Calculations on rhombohedral cesium lead fluoride (Cs4PbF6) (space group R-3c, no. 167) with PBEsol yield a conventional cell volume (hexagonal axes) of 1610 Å³, a number of formula units Z of 6 and a volume per atom of 24.39 Å³. With r2SCAN+rVV10, we obtain for Sr2CaO3 (space group Fddd) a conventional cell volume (Z = 16) of 1522 Å³. Calculations on rhombohedral Zn5S2SeTe2 (space group R3m, no. 160) with MACE-MPA-0+D3(BJ) (machine-learned potential) yield a conventional cell volume (hexagonal axes) of 707.3 Å³, a number of atoms in the cell of 30 and a volume per atom of 23.58 Å³. Calculations on orthorhombic lanthanum platinum silicide (La2PtSi3) (space group Pmm2, no. 25) with PET-OMat-S (machine-learned potential) yield a conventional cell volume of 132.2 Å³ and a number of formula units Z of 1.